Simulation summary

| Crystal | Space group | Theory | Result |
|---|---|---|---|
| stillwellite-type AsBBaO5 | - | r2SCAN+rVV10 | unit-cell volume (24 atoms) 325.9 Å³; volume per atom 13.58 Å³ |
| SnO2 | Fd-3m | rigid-ion Morse (force field) | unit-cell volume (Z = 8) 695.5 Å³; volume per atom 28.98 Å³ |
| FePdCu2 | P4mm | DFT-PBEsol | volume of the conventional unit cell (Z = 1) 48.95 Å³ |
| In5Ga3P8 | C2/m | r2SCAN+SOC | unit cell volume 615.9 Å³; number of formula units Z 2 |
| barium fluorochloride (BaClF) | P213, No. 198 | r2SCAN0 | unit-cell volume 326.3 Å³; number of formula units Z 4; volume per atom 27.19 Å³ |
| Zn2AgB | R3m | DFT-r2SCAN | unit cell volume (hexagonal axes) 160.8 Å³; number of formula units Z 3; volume per atom 13.40 Å³ |
| AlSc2Zr | P4/mmm, No. 123 | PET-MAD-S 1.6 (machine-learned potential) | unit cell volume 87.25 Å³; number of formula units Z 1 |
| CdSiO3 | Pm-3m | DFT-r2SCAN | unit cell volume (Z = 1) 45.78 Å³; volume per atom 9.156 Å³ |
| FeGaRh2 | Fm-3m, No. 225 | DFT-r2SCAN | cell volume (16 atoms) 214.6 Å³ |
| Ga5I6Na | C2/m, No. 12 | r2SCAN+rVV10 | cell volume (Z = 2) 821.0 Å³; volume per atom 34.21 Å³ |
| calcium pyrovanadate (Ca2V2O7) | P-1, No. 2 | DFT-HSE06 | volume of the conventional unit cell 292.2 Å³; number of atoms in the cell 22 |
| Sb3Si2 | P-1, No. 2 | r2SCAN+rVV10 | conventional cell volume 2181 Å³; number of atoms in the cell 80 |